Simulation summary

[r²SCAN] HgCrF6 in R-3: lowest optical phonon frequency at Γ (imaginary shown as negative) = 97.63 cm-1
[PET-MAD-S 1.6 (machine-learned potential)] Pb5Pt6Sn in No. 155, -2.25% biaxial strain in the (0001) plane: lowest optical phonon frequency at Γ (imaginary shown as negative) = 55.80 cm-1